Crystal	Symmetry	Method	Result
monoclinic Rb2Ba2US6	C2/m, #12	r²SCAN+rVV10	unit-cell volume 744.5 Å³; number of atoms in the cell 22
tetragonal Cd2Zn3S4Se	I-4m2, #119	r2SCAN	unit-cell volume (20 atoms) 446.6 Å³; volume per atom 22.33 Å³
GaSbO4	Cmmm	r²SCAN+rVV10	unit cell volume (Z = 2) 128.3 Å³
tetragonal Pd4FePt3	I4/mmm, #139	PET-OMat-S (machine-learned potential)	unit cell volume (16 atoms) 241.5 Å³
triclinic iodine(III) chloride	P-1, #2	rev-vdW-DF2	volume of the unit cell (Z = 2) 238.2 Å³
monoclinic SnSi3O8	C2, #5	PBEsol	volume of the unit cell 375.2 Å³; number of formula units Z 2
cubic Ba2ZrPbO6	Fm-3m, #225	r2SCAN	conventional cell volume (40 atoms) 611.8 Å³
trigonal TbAl2Ge2	P-3m1, #164	r2SCAN	volume of the unit cell 103.7 Å³; number of formula units Z 1
orthorhombic MnPdCoNi5	Pmm2, #25	MACE-MPA-0 (machine-learned potential)	conventional cell volume 94.44 Å³; number of atoms in the cell 8
rhombohedral Hg5Cd2Te7	R-3m, #166	r2SCAN	volume of the conventional unit cell (hexagonal axes) 1190 Å³; number of atoms in the cell 42; volume per atom 28.33 Å³
orthorhombic MgNiIr5CdB2	Cmmm, #65	r²SCAN+U	volume of the conventional unit cell 520.4 Å³; number of atoms in the cell 40
tetragonal Ti4P5	I4/m, #87	r²SCAN+SOC	unit cell volume 301.1 Å³; number of atoms in the cell 18; volume per atom 16.73 Å³
trigonal KAlSiO4	P31c, #159	r2SCAN	cell volume 201.6 Å³; number of formula units Z 2; volume per atom 14.40 Å³
rhombohedral lutetium orthotantalate	R-3m, #166	PET-OMat-S+D3(BJ) (machine-learned potential)	unit-cell volume (hexagonal axes, 18 atoms) 195.7 Å³
tetragonal Cs2OsO4	I-42m, #121	MACE-MPA-0 (machine-learned potential)	unit cell volume (Z = 2) 406.8 Å³
YRh	P63/mmc	r²SCAN+rVV10	volume of the conventional unit cell (Z = 2) 87.21 Å³
Y3ZnAl3Si2	P-62m	LDA	conventional cell volume 167.8 Å³; number of atoms in the cell 9
trigonal Hf4V3C3Cl8	P-3m1, #164	r2SCAN	volume of the conventional unit cell 336.1 Å³; number of formula units Z 1; volume per atom 18.67 Å³
rhombohedral AgZnSeH	R-3m, #166	PET-OMAD-S (machine-learned potential)	conventional cell volume (hexagonal axes) 385.0 Å³; number of formula units Z 6; volume per atom 16.04 Å³
rhombohedral Zr2Pt2GeSi	R3m, #160	PBEsol	unit cell volume (hexagonal axes) 340.8 Å³; number of formula units Z 3
monoclinic tungstic oxide	P2_1/c, #14	r2SCAN	conventional cell volume (32 atoms) 432.1 Å³
PbGe4Se3Te2	R3m	LDA	conventional cell volume (hexagonal axes) 723.8 Å³; number of formula units Z 3
trigonal Zr3SeTe5	P3m1, #156	rVV10	unit cell volume (9 atoms) 274.2 Å³
tetragonal Hf4NiAl	P4/mcc, #124	PBEsol	cell volume (Z = 2) 222.9 Å³